Computed values

At the perturbation theory (r2SCAN) level, NbNaO2 in P6_3/mmc, No. 194 (temperature: 300, bands: hse06, carriers: holes, doping: 19) shows an ε_∞ used in AMSET of 7.8.

At the r2SCAN level, Ac2O2Te in I4/mmm, No. 139 (temperature: 300, carriers: holes, doping: 19) shows an ε_∞ used in AMSET of 5.6, a total (electronic + ionic) dielectric constant passed to AMSET of 18.7, an effective polar-mode energy E_po of 30 meV and a longitudinal modulus C_L as entered in AMSET of 109 GPa.

At the perturbation theory (r2SCAN) level, Bi2GeTe4 in R-3m, No. 166 (temperature: 600, bands: hse06, carriers: holes, doping: 19) shows an ε_∞ used in AMSET of 29.5.

According to r2SCAN, SrH2 in Fm-3m, No. 225 (temperature: 300, carriers: holes, doping: 19) has an ε_∞ used in AMSET of 3.4, a total (electronic + ionic) dielectric constant passed to AMSET of 8.7, an effective polar-mode energy E_po of 124 meV and a longitudinal modulus C_L as entered in AMSET of 72 GPa.